When CaMn<sub>2</sub>P<sub>2</sub> (space group P2<sub>1</sub>/m, No. 11) is calculated with DFT (r2SCAN) (remark: another spin order may be lower), the magnetic moment is 7.50 μB per formula unit. When K<sub>2</sub>NiF<sub>5</sub> (space group P4/mmm, No. 123) is calculated with hybrid DFT (HSE06), the magnetic moment is 0.00 μB per formula unit. When HfZrCo4Si2 (space group P3m1) is calculated with DFT (r2SCAN), the magnetic moment is 0.00 μB per formula unit. When Mg<sub>14</sub>CoVO<sub>16</sub> (space group Pmmm, No. 47) is calculated with r²SCAN+U, the magnetic moment is 0.00 μB per formula unit. When HoSCl (space group Pmmn, No. 59) is calculated with HSE06+D3(BJ) (remark: another spin order may be lower), the magnetic moment is 4.00 μB per formula unit. When GeSi<sub>2</sub>O<sub>2</sub> (space group P1, No. 1) is calculated with DFT (r2SCAN), the magnetic moment is 0.00 μB per formula unit. We ran DFT (r2SCAN) on TiPd<sub>4</sub>Zn<sub>3</sub> (space group I4/mmm, No. 139) and found that its magnetic moment is 0.00 μB per formula unit. When CrNbRuSe<sub>6</sub> (space group Pc, No. 7) is calculated with r²SCAN+rVV10 (remark: the magnetic order is undecided), the magnetic moment is 0.00 μB per formula unit. When Ta<sub>2</sub>V<sub>3</sub>Mo<sub>6</sub> (space group C2/m, No. 12) is calculated with DFT (r2SCAN), the magnetic moment is 0.00 μB per formula unit. When Co<sub>3</sub>Ga<sub>2</sub>Ge (space group Cmmm, No. 65) is calculated with DFT (LDA), the magnetic moment is 1.14 μB per formula unit. We ran r²SCAN+U+rVV10 on Li<sub>2</sub>MnBr<sub>6</sub> (space group R-3, No. 148) and found that its magnetic moment is 3.00 μB per formula unit. When Cr<sub>12</sub>Rh<sub>17</sub> (space group I-43m, No. 217) is calculated with DFT (r2SCAN), the magnetic moment is 0.00 μB per formula unit. When KLiNp<sub>2</sub>Se<sub>4</sub> (space group Cmcm, No. 63) is calculated with r²SCAN+rVV10, the magnetic moment is 0.00 μB per formula unit. When NpCuSbO (space group P4/nmm) is calculated with rMS-RPBEl (remark: another spin order may be lower), the magnetic moment is 3.31 μB per formula unit. When CsMnSe<sub>2</sub> (space group Immm, No. 71) is calculated with r²SCAN+rVV10, the magnetic moment is 0.00 μB per formula unit. We ran r²SCAN+rVV10 on thiospinel CuTi<sub>2</sub>S<sub>4</sub> (space group Fd-3m, No. 227) and found that its magnetic moment is 0.73 μB per formula unit. We ran DFT (r2SCAN) on Ti<sub>2</sub>CrRh<sub>5</sub> (space group Pbam, No. 55) and found that its magnetic moment is 2.7 μB per formula unit. We ran hybrid DFT (HSE06) on SrNi6PtAl6O18 (space group R-3) and found that its magnetic moment is 0.00 μB per formula unit. When Pt<sub>6</sub>ZnIn (space group Fm-3m, No. 225) is calculated with DFT (r2SCAN), the magnetic moment is 0.00 μB per formula unit. When Cr<sub>3</sub>Co<sub>4</sub>Sn<sub>2</sub> (space group P-3m1, No. 164) is calculated with DFT (r2SCAN) (remark: not the ground state), the magnetic moment is 9.50 μB per formula unit. We ran r²SCAN+rVV10 on MgGaF5 (space group C2221) and found that its magnetic moment is 0.00 μB per formula unit. When ScHf<sub>2</sub>Tl<sub>2</sub>N<sub>2</sub> (space group P-3m1, No. 164) is calculated with DFT (r2SCAN), the magnetic moment is 0.00 μB per formula unit. When CoAgPtNiAl<sub>4</sub> (space group Pmmm, No. 47) is calculated with hybrid DFT (HSE06) (remark: doubtful: it relaxed to a cell whose proportions differ from the given one's by over 8%; another spin order may be lower), the magnetic moment is 1.66 μB per formula unit. When YZrSiAsS<sub>2</sub> (space group P4/nmm, No. 129) is calculated with DFT (r2SCAN), the magnetic moment is 0.00 μB per formula unit. When Ru<sub>4</sub>IrCo (space group P3m1, No. 156) is calculated with DFT (LDA) (remark: another spin order may be lower), the magnetic moment is 1.24 μB per formula unit. When Mn2Co3Pt4Ni3 (space group P2/m) is calculated with DFT (r2SCAN) (remark: another spin order may be lower), the magnetic moment is 16.70 μB per formula unit. We ran DFT (r2SCAN) on AgScGeSe<sub>3</sub> (space group R3m, No. 160) and found that its magnetic moment is 0.00 μB per formula unit. We ran DFT (r2SCAN) on Nb<sub>2</sub>V<sub>3</sub>Sb<sub>4</sub> (space group C2/m, No. 12) and found that its magnetic moment is 0.00 μB per formula unit. We ran r²SCAN+U on GaV<sub>2</sub>O<sub>4</sub> (space group I4<sub>1</sub>md, No. 109) and found that its magnetic moment is 0.00 μB per formula unit. When GdRu3B2 (space group P6/mmm) is calculated with DFT (r2SCAN), the magnetic moment is 6.50 μB per formula unit. When CoNi<sub>2</sub>In<sub>3</sub> (space group P-3m1, No. 164) is calculated with DFT-PBEsol (remark: another spin order may be lower), the magnetic moment is 0.66 μB per formula unit. We ran HISS on Gd<sub>2</sub>Ni<sub>8</sub>SiGe (space group Immm, No. 71) (remark: another spin order may be lower) and found that its magnetic moment is 18.58 μB per formula unit.